DFT results

Formula, Symmetry, expt., Functional, Result
Cu(NH3)2Br, C2/c, -, r2SCAN+rVV10 shifted to the HSE06 gap, refractive index for 589 nm light polarised parallel to the b-axis 1.72; 589 nm index of refraction with vibration direction approximately normal to (100) 1.77; index of refraction at 589 nm for light polarized 3° from the c-axis 1.93
Ba3MgTiWO9, P63mc, -, r2SCAN shifted to the HSE06 gap, refractive index at 589 nm (E ⊥ c) 2.12; index of refraction for c-polarized light (589 nm) 2.10
YCuTeS, P21/c, -, r2SCAN shifted to the HSE06 gap, RI at 589 nm (vibration direction 27° from a) 3.57; refractive index for 589 nm light polarised parallel to the b-axis 3.90; index of refraction at 589 nm for light polarized 24° from the c-axis 3.96
Rb2KZrOF5, I4mm, -, r2SCAN shifted to the HSE06 gap, refractive index at 589 nm (E ⊥ c) 1.48; index of refraction for c-polarized light (589 nm) 1.56
RbGaUCl6, P-31c, -, r2SCAN+U shifted to the HSE06 gap, refractive index at 589 nm (E ⊥ c) 1.75; index of refraction for c-polarized light (589 nm) 1.69
LaAgSe2, P21/c, -, r2SCAN+rVV10 shifted to the HSE06 gap, refractive index for 589 nm light polarised parallel to the a-axis 3.14; refractive index for 589 nm light polarised parallel to the b-axis 3.31; refractive index at 589 nm normal to the ab plane 3.32
Bi2CoO3(SO4), Pbcm, -, r2SCAN+U+rVV10 shifted to the HSE06 gap, refractive index for 589 nm light polarised parallel to the a-axis 2.02; refractive index for 589 nm light polarised parallel to the b-axis 2.09; index of refraction for c-polarized light (589 nm) 2.11
K3UGe2O8, P-3m1, -, r2SCAN+U shifted to the HSE06 gap, refractive index at 589 nm (E ⊥ c) 1.81; index of refraction for c-polarized light (589 nm) 1.86
InBr2Cl, C2, -, r2SCAN+rVV10 shifted to the HSE06 gap, index of refraction at 589 nm for light polarized 15° from the c-axis 1.97; RI at 589 nm (vibration direction 33° from a) 2.00; refractive index for 589 nm light polarised parallel to the b-axis 2.01
C16H12N2S2, P21/m, -, r2SCAN+rVV10 shifted to the HSE06 gap, RI at 589 nm (vibration direction 48° from a) 1.70; refractive index for 589 nm light polarised parallel to the b-axis 2.42; index of refraction at 589 nm for light polarized 28° from the c-axis 2.59
C7H20ClO2PSi2, P-1, -, r2SCAN+rVV10 shifted to the HSE06 gap, RI at 589 nm (vibration direction 36° from a) 1.60; index of refraction at 589 nm for light polarized 24° from the c-axis 1.63; refractive index at 589 nm nearly normal to the ac plane 1.66
samarium disilicate, P-1, -, r2SCAN shifted to the HSE06 gap, index of refraction at 589 nm for light polarized 37° from the c-axis 1.75; principal refractive index at 589 nm (50° from b) 1.76; RI at 589 nm (vibration direction 35° from a) 1.76
Ba3Sc2PuO9, P-3m1, -, r2SCAN shifted to the HSE06 gap, refractive index at 589 nm (E ⊥ c) 2.15; index of refraction for c-polarized light (589 nm) 2.11
Rb2CuPS4, Fddd, -, r2SCAN+rVV10 shifted to the HSE06 gap, refractive index for 589 nm light polarised parallel to the a-axis 2.19; refractive index for 589 nm light polarised parallel to the b-axis 2.04; index of refraction for c-polarized light (589 nm) 2.01
Ba8AsP3Br4, R-3m, -, r2SCAN+rVV10 shifted to the HSE06 gap, refractive index at 589 nm (E ⊥ c) 2.70; index of refraction for c-polarized light (589 nm) 2.66
Cs2TiP2, Ibam, -, r2SCAN+rVV10 shifted to the HSE06 gap, refractive index for 589 nm light polarised parallel to the a-axis 3.01; refractive index for 589 nm light polarised parallel to the b-axis 2.75; index of refraction for c-polarized light (589 nm) 2.02
Tl2SbCl5, C2, -, r2SCAN+rVV10 shifted to the HSE06 gap, RI at 589 nm (vibration direction 10° from a) 2.04; refractive index for 589 nm light polarised parallel to the b-axis 2.05; refractive index n for 589 nm light polarised almost normal to the a–b plane 2.12
BH3Se, Pmc21, -, r2SCAN+rVV10 shifted to the HSE06 gap, refractive index for 589 nm light polarised parallel to the a-axis 2.08; refractive index for 589 nm light polarised parallel to the b-axis 1.84; index of refraction for c-polarized light (589 nm) 1.82
AACH, Pnma, -, r2SCAN+rVV10 shifted to the HSE06 gap, refractive index for 589 nm light polarised parallel to the a-axis 1.59; refractive index for 589 nm light polarised parallel to the b-axis 1.50; index of refraction for c-polarized light (589 nm) 1.62
C11H11ClN2O6S, P-1, -, r2SCAN+rVV10 shifted to the HSE06 gap, index of refraction at 589 nm for light polarized 49° from the c-axis 1.72; principal refractive index at 589 nm (43° from b) 1.75; index of refraction at 589 nm for light polarized 41° from the c-axis 1.96
LiInSe2, Pna21, "refractive index = 2.4758 (single crystal, at 600 nm, greatest principal value, as-grown crystal, n_Z), refractive index = 2.6035 (single crystal, at 500 nm, greatest principal value, as-grown crystal, n_Z)", r2SCAN+rVV10 shifted to the HSE06 gap, refractive index for 589 nm light polarised parallel to the a-axis 2.49; refractive index for 589 nm light polarised parallel to the b-axis 2.48; index of refraction for c-polarized light (589 nm) 2.50
Ba7Ca2Mn3Cr2O20, C2/m, -, r2SCAN+U shifted to the HSE06 gap, RI at 589 nm (vibration direction 4° from a) 2.05; refractive index for 589 nm light polarised parallel to the b-axis 2.07; refractive index n for 589 nm light polarised almost normal to the a–b plane 2.16
Li2SrIrF8, P-1, -, r2SCAN shifted to the HSE06 gap, principal refractive index at 589 nm (55° from b) 1.51; index of refraction at 589 nm for light polarized 27° from the c-axis 1.57; RI at 589 nm (vibration direction 36° from a) 1.58
Na3Ho3SnS8, R-3m, -, r2SCAN shifted to the HSE06 gap, refractive index at 589 nm (E ⊥ c) 2.46; index of refraction for c-polarized light (589 nm) 2.27
SrMgPH, R-3m, -, r2SCAN shifted to the HSE06 gap, refractive index at 589 nm (E ⊥ c) 2.49; index of refraction for c-polarized light (589 nm) 2.57
Sr2PbPuO6, P21/c, -, r2SCAN shifted to the HSE06 gap, RI at 589 nm (vibration direction 16° from a) 2.55; refractive index for 589 nm light polarised parallel to the b-axis 2.63; index of refraction at 589 nm for light polarized 51° from the c-axis 2.75
NaPbYCl6, P-31c, -, r2SCAN+rVV10 shifted to the HSE06 gap, refractive index at 589 nm (E ⊥ c) 1.88; index of refraction for c-polarized light (589 nm) 1.86
NiTiF6, R-3, -, r2SCAN+U shifted to the HSE06 gap, refractive index at 589 nm (E ⊥ c) 1.64; index of refraction for c-polarized light (589 nm) 1.65
C17H15ClO2, P21, -, r2SCAN+rVV10 shifted to the HSE06 gap, RI at 589 nm (vibration direction 7° from a) 1.68; refractive index for 589 nm light polarised parallel to the b-axis 1.87; refractive index n for 589 nm light polarised almost normal to the a–b plane 2.66
KNiPaS4, P-1, -, r2SCAN shifted to the HSE06 gap, refractive index n for 589 nm light polarised almost normal to the a–b plane 2.52; principal refractive index at 589 nm (31° from b) 3.19; RI at 589 nm (vibration direction 22° from a) 3.33